We ran PBE+U on zinc iron fluoride (ZnFeF$_{5}$) [P$\bar{1}$, No. 2] and found that its net moment is 0.00 μB/formula unit. We ran r²SCAN on MnFeSi2N4 [P21] and found that its net moment per formula unit is 0.00 μB. We ran r²SCAN+rVV10 on VPtSbS$_{6}$ [C2/m, No. 12] (remark: the magnetic order is undecided) and found that its net moment per formula unit is 0.00 μB. We ran r²SCAN on lanthanum magnesium manganese oxide (LaMg$_{3}$Mn$_{2}$O$_{8}$) [Amm2, No. 38] (remark: the magnetic order is undecided) and found that its total spin moment per formula unit is 7.0 μB. We ran HISS on cobalt boride (Co$_{3}$B) [I$\bar{4}$2m, No. 121] (remark: another spin order may be lower) and found that its total magnetic moment per formula unit is 5.03 μB. We ran rev-vdW-DF2 on TlPO$_{2}$F$_{2}$ [P2$_{1}$/m, No. 11] and found that its total magnetic moment is 0.00 μB per formula unit. When the Mn-Fe-Pt-Zn compound Mn$_{2}$Fe$_{2}$PtZn [P4/nmm, No. 129] is calculated with r²SCAN, the net moment is 0.00 μB/formula unit. We ran GGA-PBE on LaAsO$_{3}$ [Pnma, No. 62] and found that its magnetic moment is 0.00 μB/formula unit. We ran GGA-PBEsol on CdMnS2 [P3m1] (remark: not the ground state) and found that its total spin moment is 5.0 μB per formula unit. When rhenium cobalt germanide (ReCoGe) [P$\bar{6}$2m, No. 189] is calculated with HSE (remark: another spin order may be lower), the total magnetic moment per formula unit is 0.85 μB. We ran r²SCAN on the Pt-In compound Pt$_{5}$In$_{3}$ [Pbam, No. 55] and found that its net moment is 0.00 μB/formula unit. When ThCN [C2/m, No. 12] is calculated with r²SCAN, the net moment is 0.00 μB/formula unit. When ZrNI [Cmcm, No. 63] is calculated with r²SCAN+D3, the net magnetic moment is 0.00 μB/formula unit. We ran r²SCAN+D4 on HfS2 [P63/mmc] and found that its magnetic moment is 0.00 μB per formula unit. When filled skutterudite Ru$_{4}$CeP$_{12}$ is calculated with r²SCAN+D4 (remark: in its own antiferromagnetic order), the total spin moment is 0.00 μB/formula unit. We ran r²SCAN on rubidium manganese oxide (Rb$_{3}$MnO$_{3}$) [P2$_{1}$/c, No. 14] and found that its magnetic moment per formula unit is 0.00 μB. When sodium lithium arsenide (NaLi$_{2}$As) [P6$_{3}$mc, No. 186] is calculated with r²SCAN+rVV10, the total spin moment per formula unit is 0.00 μB. When Zn2RhIr3S8 [P-43m] is calculated with r²SCAN, the magnetic moment is 0.00 μB/formula unit. We ran r²SCAN+rVV10 on GaS2 [Aea2] and found that its magnetic moment is 0.00 μB per formula unit. When VAg$_{2}$Cs$_{4}$PS$_{8}$ [F222, No. 22] is calculated with HSE, the net moment is 0.00 μB per formula unit. We ran GGA-PBEsol on bismuth mercury fluoride (Bi$_{2}$HgF$_{8}$) [R$\bar{3}$m, No. 166] and found that its magnetic moment per formula unit is 0.00 μB. When dysprosium chromium oxide (Dy$_{3}$CrO$_{6}$) [R$\bar{3}$, No. 148] is calculated with r²SCAN+U (remark: 4f moments left out; the magnetic order is undecided), the magnetic moment is 0.00 μB per formula unit. When niobium chromium boride (Nb$_{2}$CrB$_{6}$) [P6/mmm, No. 191] is calculated with MS-PBEl, the magnetic moment is 1.91 μB/formula unit. We ran r²SCAN on BeAg2SiTe4 [I-42m] and found that its magnetic moment is 0.00 μB per formula unit.